Simulation summary

r2SCAN+rVV10 gives bismuth tin selenide (BiSnSe₃) (P2₁/m) (remark: metallic, and in good metals electrons carry most of the heat) a bulk/shear modulus ratio of 2.62, a longitudinal sound velocity vL of 2.89 km/s, a transverse acoustic velocity of 1.46 km/s, a mean sound speed of 1.63 km/s, a Debye temperature θD of 159 K and a minimum lattice thermal conductivity of 0.35 W m-1 K-1.

DSH gives PNSe (P3₂) a calculated lowest direct bandgap of 3.285 eV.

DFT (r2SCAN) predicts that PtGe₂/InGaP₂ (001) has an areal energy density of the interface of 0.69 J/m2.

HSE06 with r2SCAN's spin-orbit shift predicts that a HfSSe/PtTe₂ heterobilayer (remark: unreliable, as it has next to no gap) has a calculated band gap Eg of PtTe₂ of 0.646 eV and a calculated band gap Eg of HfSSe of 1.41 eV.

DFT (r2SCAN) predicts that Mg4NiCu2 (R-3m) (remark: metallic, and in good metals electrons carry most of the heat) has a bulk/shear modulus ratio of 2.16, a longitudinal sound velocity vL of 5.13 km/s, a transverse acoustic velocity of 2.75 km/s, a mean sound speed of 3.07 km/s, a Debye temperature θD of 358 K and a minimum lattice thermal conductivity of 0.91 W m-1 K-1.

r2SCAN+rVV10 gives C9H13NO2S (P21) a Vzz(N) of -9.61 ×10²¹ V/m², a N quadrupolar asymmetry parameter ηQ of 0.36, an unsigned quadrupole coupling constant (QCC) of N of 4.75 MHz, a highest NQR transition frequency for N of 3.99 MHz, a Vzz(S) of 3.57 ×10²¹ V/m² and a S quadrupolar asymmetry parameter ηQ of 0.49.

SCAN0 gives magnesium nickel oxide (Mg₂Ni₃O₈) (C2/m) a calculated maximum gap around the Fermi energy of 3.569 eV and a calculated electronic gap between occupied and empty levels of 3.569 eV.

r2SCAN+rVV10 gives Be₄AlSbTe₄ (R3m) a magnetic moment per atom of 0.00 μB per atom.

r2SCAN+rVV10 predicts that C₁₀H₅ClO₃ (P1̄) has a me* (6° from [100]) of 3.0 m0 and an effective electron mass at 7° to the b* axis of 14 m0.

r2SCAN+D3(BJ) gives MgZnAsI (R3̄m) a V/N of 24.2 Å³/atom.

DFT (r2SCAN) predicts that BaIr₂BAs (I4mm) has an elastic constant C11 of 238 GPa, an elastic constant C12 of 95.6 GPa, an elastic constant C13 of 51.9 GPa, an elastic constant C33 of 117 GPa, an elastic constant C44 of 39.7 GPa and an elastic constant C66 of 122 GPa.

DFT (r2SCAN) gives sodium gallium vanadium oxide (NaGa₂VO₆) (C2/c) a Vzz(Na) of -0.89 ×10²¹ V/m², a Na quadrupolar asymmetry parameter ηQ of 0.67, an unsigned quadrupole coupling constant (QCC) of Na of 2.24 MHz, a highest NQR transition frequency for Na of 1.20 MHz, a Vzz(Ga) of -4.95 ×10²¹ V/m² and a Ga quadrupolar asymmetry parameter ηQ of 0.37.

r2SCAN+rVV10 shifted to the HSE06 gap gives CdZnGeSe4 (I-4) a refractive index in the long-wavelength limit of 2.64, an ε∞ of 6.98, a refractive index n (λ = 589 nm) of 2.97, a long-wavelength birefringence of 0.015, an optical birefringence at 589 nm of 0.021 and a threshold energy for direct absorption of 1 per micrometer of 1.92 eV.

DFT (r2SCAN) predicts that CoGeS₃ (Cc) has a calculated band-gap energy of 1.11 eV.

DFT (r2SCAN) predicts that cesium rubidium copper arsenide (CsRb₃Cu₂As₂) (Pm) has a ΔEf of -0.42 eV per atom.

DFT (r2SCAN) gives intermetallic Co₈Zn (I4/mmm) a logarithmic derivative of the magnetic moment with respect to volume of 0.37 and a bulk modulus (K) of 199 GPa.